| Crystal | Space group | Method | Vibrational entropy (50 K) [J/(mol K)] | Vibrational entropy (100 K) [J/(mol K)] | Vibrational entropy (200 K) [J/(mol K)] | Vibrational entropy (298 K) [J/(mol K)] | Vibrational entropy (600 K) [J/(mol K)] | Vibrational entropy (1000 K) [J/(mol K)] |
|---|---|---|---|---|---|---|---|---|
| Ca2CdP2 | #36 | r²SCAN | 15.0 | 51.0 | 114.5 | 159.5 | 243.0 | 306.0 |
| YZnAsO | #129 | r²SCAN | 12.4 | 39.6 | 86.4 | 120.4 | 185.6 | 235.6 |
| C10H10Cl4MnN2 | C2/c | r2SCAN+rVV10 | 43 | 122 | 254 | 356 | 610 | 861 |
| Ag2PdF5 | #15 | r²SCAN | 37.6 | 97.6 | 192.8 | 260.0 | 391.2 | 491.2 |